crystal; space group; theory; result
CuIn2Bi; R3m; r2SCAN; volume of the conventional unit cell (hexagonal axes, 12 atoms) 296.7 Å³
Cs2GeF2Cl4; I4/mmm; optB88-vdW; "unit cell volume 480.3 Å³; number of formula units Z 2"
CuBeS2; I-42d; r2SCAN+rVV10; cell volume (16 atoms) 251.2 Å³
Tl3La2CeTe6; C2/m; r2SCAN+rVV10; "volume of the conventional unit cell 891.1 Å³; number of formula units Z 2"
SnCl2; P63mc; r2SCAN+rVV10; unit cell volume (6 atoms) 175.5 Å³
Th7Fe3; P63mc; r2SCAN; cell volume (20 atoms) 505.8 Å³
zinc-blende MnO; -; MS1; "unit cell volume 109.0 Å³; number of atoms in the cell 8"
spinel CoCr2O4; -; r2SCAN+rVV10; unit-cell volume (Z = 8) 570.1 Å³
TiO2; P63/mmc; PET-OMat-S (machine-learned potential); "cell volume V 297.5 Å³; number of formula units Z 4"
Ru3RhAl4; Cmmm; PBEsol; "cell volume 210.4 Å³; number of formula units Z 2"
HfPt6Cu5; Cmmm; r2SCAN; cell volume (24 atoms) 339.4 Å³
Tl2ZnSnSe4; I-42m; AM05; unit-cell volume (Z = 2) 426.1 Å³